Simulation summary

HfO2 in Pbca
functional: r2SCAN
unit cell volume (Z = 8): 313.2 Å³

Rb$_2$FeH$_4$ in I4/mmm
functional: PBEsol
unit cell volume (14 atoms): 284.3 Å³

HfRu$_2$Cd in P4/mmm
functional: LDA
unit cell volume (Z = 1): 62.40 Å³

Mo$_4$W$_3$Al in Pmmm
functional: r2SCAN
unit cell volume (8 atoms): 124.8 Å³

CsZnTlF$_4$ in I4mm
functional: HSE06
unit cell volume (14 atoms): 264.7 Å³
volume per atom: 18.90 Å³

MoPd$_3$ in P6$_3$/mmc
functional: LDA
unit cell volume: 114.2 Å³
number of formula units Z: 2
volume per atom: 14.28 Å³

Sc$_3$InO$_6$ in Pcca
functional: r2SCAN
unit cell volume (Z = 8): 976.8 Å³

Pd$_2$Cu$_5$Au$_5$ in C2/m
functional: r2SCAN
unit cell volume: 352.3 Å³
number of formula units Z: 2

VZn$_2$Al in P4/mmm
functional: r2SCAN
unit cell volume (Z = 1): 54.89 Å³

In8As7Sb in P-4m2
functional: PBEsol
unit cell volume: 463.5 Å³
number of formula units Z: 1

V$_3$NiIr$_2$ in C2/m
functional: PBEsol
unit cell volume (12 atoms): 154.0 Å³
volume per atom: 12.83 Å³

Ba$_2$IrO$_4$ in I4/mmm
functional: PBEsol
unit cell volume (Z = 2): 209.2 Å³

OsOBrCl in C2/c
functional: LDA
unit cell volume (16 atoms): 290.1 Å³

Pd$_7$Ag$_6$ in R-3m
functional: r2SCAN
unit cell volume (hexagonal axes): 649.4 Å³
number of atoms in the cell: 39
volume per atom: 16.65 Å³

rock-salt ZrS in Fm-3m
functional: r2SCAN+rVV10
unit cell volume: 141.6 Å³
number of formula units Z: 4

Ba$_5$Se$_3$STe in Cm
functional: PBEsol
unit cell volume: 715.7 Å³
number of formula units Z: 2
volume per atom: 35.78 Å³